DFT results

Task: estimate the r²SCAN+rVV10 result for Tl2TeO2F4 [C2/m].
Answer: ⟨V_Bader⟩(Tl) 26.4 Å3, ⟨V_Bader⟩(Te) 8.5 Å3, ⟨V_Bader⟩(O) 15.2 Å3 and ⟨V_Bader⟩(F) 13.7 Å3

Q: What does r²SCAN+DMFT at 600 K with no U on the anions, paramagnetic, from the conductivity under 0.5 eV give for Ti2N2F [I4/mmm] (double counting: following, bands: r2scan, kelvin: 600, wavelength: 633)?
A: The plasma energy from the DMFT conductivity integrated up to 0.5 eV is 3.99 eV.

Q: What does r2SCAN give for CoPt6Cu [No. 225]?
A: The ε′(633 nm) is -19 and the imaginary dielectric function ε2(633 nm) is 23.

Task: estimate the PBEsol result for TaPd2Pt [No. 123] (on the lattice of VPd2Pt).
Answer: frequency of the lowest Γ-point optical mode (negative values denote imaginary frequencies) 126.9 1/cm

Task: estimate the r²SCAN with HSE06 band edges result for a Mo-on-Ga substitution (Mo_Ga) in monoclinic gallium oxide (site 4i at 0.09 0 0.29, in the growth that favours it most) (remark: further charges may be stable).
Answer: formation energy (charge +3, Fermi level at VBM) -5.92 eV, formation energy (charge +2, Fermi level at VBM) -4.17 eV and formation energy (charge +1, Fermi level at VBM) -1.41 eV

Task: estimate the r2SCAN result for NbCrRuZn [No. 216].
Answer: number of electrons in occupied 3d states per Zn atom 9.9 and barycentre of the filled part of the Zn 3d band referenced to the Fermi energy -7.37 eV

Q: What does r2SCAN give for CaLaB12 [No. 225]?
A: The cell volume per atom is 10.2 Å³/atom.

Task: estimate the r²SCAN with HSE06 band edges result for Cd on the Cs site (Cd_Cs) in CsCdP3O9 [No. 62].
Answer: full width at half maximum of the emission band at room temperature for hole capture at charge 0 0.80 eV

Task: estimate the r²SCAN+rVV10 result for the (110) face of Ta2Pd3Se8 [No. 55].
Answer: surface energy 0.32 J/m2

Task: estimate the r2SCAN result for Ti3Ga3C5 [No. 194].
Answer: density 5.63 g/cc, energy relative to competing phases 290 meV atom⁻¹, cohesive energy 5.76 eV/atom and density of states at the Fermi level 0.13 per eV per atom

Q: What does r²SCAN+U give for NiPdF5 [No. 2]?
A: The bulk modulus is 40 GPa.

Task: estimate the r²SCAN shifted to the HSE06 gap result for KOsF8 [No. 129].
Answer: E_onset (direct absorption, α = 1/μm) 2.88 eV, calculated energy difference ΔE (absorption onset minus band gap) 0.02 eV, E_onset (direct absorption, α = 10/μm) 2.90 eV, direct optical absorption coefficient α at λ = 589 nm 0.00 per μm and η_max of an ideal 0.5 μm thick solar cell (direct transitions only) 1.3 %